DFT results

* monoclinic Sr3Ca2BaF6 [No. 12]: HSE06 hybrid DFT unit cell volume 590.9 Å³, number of atoms in the cell 24
* trigonal Sr2CN2F2 [No. 164]: r2SCAN meta-GGA conventional cell volume (Z = 1) 117.7 Å³
* Cs2Rb2Na4Se3S [I4mm]: r2SCAN meta-GGA conventional cell volume 758.6 Å³, number of atoms in the cell 24
* tetragonal Na2TeO4 [No. 139]: HSE06 hybrid DFT unit cell volume (Z = 2) 180.2 Å³
* Ca2Pt3Zn [R-3m]: TM conventional cell volume (hexagonal axes, Z = 3) 326.6 Å³
* LaCe3Pt16In4 [P-43m]: DFT (PBEsol) conventional cell volume (Z = 1) 436.0 Å³
* monoclinic Y2Ba3P4 [No. 15]: r2SCAN meta-GGA volume of the unit cell 1053 Å³, number of formula units Z 4
* BiNi2Te3 [P-3m1]: r2SCAN+rVV10 cell volume V 277.1 Å³, number of atoms in the cell 12
* trigonal TeO2 [No. 154]: r2SCAN meta-GGA unit-cell volume 167.7 Å³, number of atoms in the cell 9
* tetragonal AlGa2AgLa [No. 119]: DFT (PBEsol) unit cell volume (Z = 2) 198.6 Å³
* trigonal TiS2 [No. 164]: PBE+D3(BJ) volume of the conventional unit cell (Z = 1) 53.79 Å³, volume per atom 17.93 Å³
* orthorhombic HfGe [No. 63]: r2SCAN meta-GGA cell volume 144.9 Å³, number of atoms in the cell 8
* orthorhombic CuMgCa3Se5 [No. 44]: DFT (PBEsol) unit cell volume (20 atoms) 453.7 Å³
* Cr7C3 [Pnma]: DFT (PBEsol) conventional cell volume 363.6 Å³, number of formula units Z 4
* monoclinic ZrPd2Se3 [No. 11]: r2SCAN+rVV10 unit cell volume (Z = 2) 261.7 Å³, volume per atom 21.81 Å³
* orthorhombic Al4CuPtBa2 [No. 38]: r2SCAN meta-GGA unit cell volume (Z = 2) 385.5 Å³, volume per atom 24.09 Å³
* monoclinic Au2FeMn3C2 [No. 6]: PET-OMat-S (machine-learned potential) cell volume (8 atoms) 95.26 Å³
* cubic BaSiF6 [No. 225]: r2SCAN meta-GGA unit cell volume (32 atoms) 628.8 Å³, volume per atom 19.65 Å³
* orthorhombic GaGe [No. 36]: DFT-LDA conventional cell volume (Z = 4) 164.0 Å³
* trigonal TaTiCN [No. 156]: PET-OMat-S (machine-learned potential) unit cell volume (4 atoms) 43.18 Å³
* orthorhombic AuMgRbTe2 [No. 67]: DFT (PBEsol) conventional cell volume 657.3 Å³, number of atoms in the cell 20, volume per atom 32.86 Å³
* monoclinic PdVTe2S2 [No. 10]: PET-OMat-S (machine-learned potential) unit cell volume (6 atoms) 135.0 Å³
* rhombohedral ScRbS2 [No. 166]: r2SCAN meta-GGA volume of the conventional unit cell (hexagonal axes, 12 atoms) 292.1 Å³
* Cs2Mg2(SO4)3 [P213]: r2SCAN+rVV10 cell volume V 1029 Å³, number of formula units Z 4
* tetragonal SnCuY [No. 129]: DFT-LDA unit cell volume (Z = 2) 123.5 Å³
* hexagonal Co4HoB [No. 191]: r2SCAN meta-GGA cell volume 145.8 Å³, number of formula units Z 2, volume per atom 12.15 Å³
* tetragonal CuPd3Pt2 [No. 123]: vdW-DF3-opt1 conventional cell volume (Z = 1) 86.12 Å³
* trigonal Bi2Mg2Ca [No. 164]: DFT (PBEsol) cell volume 147.4 Å³, number of atoms in the cell 5, volume per atom 29.48 Å³
* monoclinic Cu3SbTe4 [No. 12]: r2SCAN meta-GGA conventional cell volume 383.0 Å³, number of formula units Z 2
* PbZn4S3Se2 [I4mm]: r2SCAN meta-GGA unit cell volume 413.6 Å³, number of formula units Z 2, volume per atom 20.68 Å³
* Ni5Pt2Si3 [Cmc21]: r2SCAN meta-GGA volume of the unit cell (40 atoms) 483.2 Å³
* triclinic C7H7ClO4 [No. 2]: rVV10 unit-cell volume (Z = 2) 381.4 Å³